Computed values

RbNaZnSe2 (I-4m2) by PET-OMat-S (machine-learned potential) -> volume of the unit cell (10 atoms) 281.6 Å³
FeInO<sub>3</sub> (Pm-3m) by PBEsol -> volume of the unit cell 52.07 Å³, number of formula units Z 1
Co<sub>5</sub>Zr<sub>3</sub>B<sub>2</sub> (P4/mbm) by r2SCAN -> volume of the unit cell (20 atoms) 249.8 Å³
Rb2CdSeSO6 (R-3m) by SevenNet-0 (machine-learned potential) -> volume of the unit cell (hexagonal axes, 66 atoms) 1142 Å³
Ta<sub>4</sub>CP<sub>2</sub>N (P-3m1) by r2SCAN -> volume of the unit cell 107.1 Å³, number of formula units Z 1, volume per atom 13.38 Å³
fluorite-type FeSi<sub>2</sub> by r2SCAN -> volume of the unit cell 154.9 Å³, number of atoms in the cell 12, volume per atom 12.91 Å³
Al<sub>2</sub>In<sub>2</sub>N<sub>3</sub>Sb (Pm) by HISS -> volume of the unit cell (Z = 1) 129.9 Å³, volume per atom 16.24 Å³
InScSi<sub>2</sub> (P-3m1) by PBEsol -> volume of the unit cell 154.5 Å³, number of atoms in the cell 8, volume per atom 19.32 Å³
AuSrGe<sub>3</sub> (I4mm) by r2SCAN -> volume of the unit cell (Z = 2) 216.8 Å³
Al<sub>3</sub>PtRhRu (Amm2) by PBEsol -> volume of the unit cell (12 atoms) 161.0 Å³
Zn<sub>3</sub>Co<sub>2</sub>La<sub>4</sub> (P2/m) by r2SCAN -> volume of the unit cell 208.3 Å³, number of formula units Z 1, volume per atom 23.15 Å³
GeC (P3m1) by PBEsol -> volume of the unit cell 118.8 Å³, number of atoms in the cell 10, volume per atom 11.88 Å³
Nb<sub>4</sub>HfS<sub>8</sub> (P6<sub>3</sub>/mmc) by r2SCAN -> volume of the unit cell (26 atoms) 495.6 Å³
In<sub>3</sub>Ir<sub>2</sub>Sc<sub>3</sub> (P-62m) by MS2 -> volume of the unit cell 156.2 Å³, number of atoms in the cell 8, volume per atom 19.53 Å³
BiSnTi<sub>4</sub>N<sub>2</sub> (P-6m2) by PBEsol -> volume of the unit cell (Z = 1) 117.1 Å³
Co<sub>4</sub>Fe<sub>4</sub>N (I4/mmm) by PBEsol -> volume of the unit cell 186.8 Å³, number of atoms in the cell 18, volume per atom 10.38 Å³